Computed values

With OFR2, we obtain for La<sub>2</sub>TaNb<sub>3</sub>Ir<sub>4</sub> (space group C222, No. 21) a unit cell volume of 417.9 Å³, a number of formula units Z of 2 and a volume per atom of 20.90 Å³.
With r²SCAN, we obtain for TiPd6Au2 (space group Fmmm) a conventional cell volume (Z = 4) of 554.8 Å³.
Calculations on K<sub>3</sub>NbO<sub>2</sub>SeS (space group Cmm2, No. 35) with PBEsol yield a unit-cell volume of 888.9 Å³ and a number of atoms in the cell of 32.
With PBEsol, we obtain for BaPdAs (space group P-6m2, No. 187) a volume of the unit cell (Z = 1) of 75.89 Å³ and a volume per atom of 25.30 Å³.
With PBEsol, we obtain for tetragonal SrWO<sub>4</sub> a volume of the unit cell of 347.7 Å³, a number of formula units Z of 4 and a volume per atom of 14.49 Å³.
With vdW-DF-C09, we obtain for Al3PN2 (space group P3m1) a cell volume (6 atoms) of 80.63 Å³.
Calculations on MgPdSi (space group P-62m, No. 189) with r²SCAN yield a unit cell volume (9 atoms) of 143.3 Å³.
With PET-MAD-S 1.6 (machine-learned potential), we obtain for Si<sub>4</sub>Ge<sub>2</sub>CSn (space group P3m1, No. 156) a volume of the conventional unit cell of 157.8 Å³, a number of atoms in the cell of 8 and a volume per atom of 19.73 Å³.
With GAM, we obtain for HfMoNiSi<sub>2</sub> (space group I-4m2, No. 119) a volume of the unit cell (Z = 2) of 143.5 Å³ and a volume per atom of 14.35 Å³.
Calculations on Ra5Pb2Te4 (space group R-3m) with optB86b-vdW yield a volume of the unit cell (hexagonal axes, Z = 3) of 1468 Å³.
With r²SCAN, we obtain for W3SiN5 (space group P-6m2) a unit cell volume (Z = 1) of 89.64 Å³.
Calculations on LiTl2AlCl6 (space group Fm-3m) with LDA yield a volume of the unit cell of 851.9 Å³, a number of atoms in the cell of 40 and a volume per atom of 21.30 Å³.